Calculated properties

- tetragonal Ta3Ti (space group P4/mmm): DFT (r2SCAN) total spin moment 0.00 μB/formula unit
- trigonal Cl6CuKMn (space group P312): DFT (LDA) (remark: another spin order may be lower) total spin moment 3.00 μB/formula unit
- Cu3O2Cl2 (space group P-1): r2SCAN+rVV10 total spin moment 0.00 μB/formula unit
- monoclinic KPu4S8 (space group C2/m): r2SCAN+rVV10 total spin moment 17.00 μB/formula unit
- triclinic As2BaCr2O8 (space group P1): DFT (r2SCAN) (remark: another spin order may be lower) total spin moment 8.00 μB/formula unit
- tetragonal CaPbY (space group I4/mmm): DFT (PBE) total spin moment 0.00 μB/formula unit
- rhombohedral InTe (space group R3m): r2SCAN+rVV10 total spin moment 0.00 μB/formula unit
- L21 MnNi2Sb: DFT (PBE) total spin moment 3.85 μB/formula unit
- monoclinic CsNaPtTe3 (space group P21/m): r2SCAN+rVV10 total spin moment 0.00 μB/formula unit
- CoTi2Ta3O12 (space group Cmmm): DFT (r2SCAN) total spin moment 2.00 μB/formula unit
- monoclinic FeHO4Ti (space group Pc): r2SCAN+U total spin moment 0.00 μB/formula unit
- pyrochlore Er2O7Pt2: DFT (r2SCAN) (remark: 4f moments left out) total spin moment 0.00 μB/formula unit
- trigonal CF (space group P-3m1): r2SCAN+rVV10 total spin moment 0.00 μB/formula unit
- trigonal As2Mn2Sr (space group P-3m1): DFT (r2SCAN) total spin moment 0.00 μB/formula unit
- trigonal Br6KMoOs (space group P3m1): DFT (r2SCAN) total spin moment 0.00 μB/formula unit
- orthorhombic Fe2Se3V (space group Pmmn): r2SCAN+rVV10 (remark: the magnetic order is undecided) total spin moment 0.00 μB/formula unit
- rhombohedral BaF6Zn (space group R-3m): DFT (r2SCAN) total spin moment 0.00 μB/formula unit
- hexagonal KNi3P2 (space group P63/mmc): DFT (r2SCAN) total spin moment 0.00 μB/formula unit
- β-MoB (space group Cmcm): DFT (r2SCAN) total spin moment 0.00 μB/formula unit
- tetragonal Fe2NiPZn (space group P4/mmm): SOGGA (remark: not the ground state) total spin moment 3.88 μB/formula unit
- tetragonal Fe2Ni9Pt (space group P4/mmm): vdW-DF-C09 (remark: another spin order may be lower) total spin moment 11.13 μB/formula unit
- tetragonal GeMn2SiY (space group I4mm): hybrid DFT (HSE06) (remark: other calculations of this phase find no net moment) total spin moment 7.89 μB/formula unit
- MAX-phase CGeHf2: DFT (r2SCAN) total spin moment 0.00 μB/formula unit
- hexagonal Ni2Y (space group P6/mmm): DFT (r2SCAN) total spin moment 0.00 μB/formula unit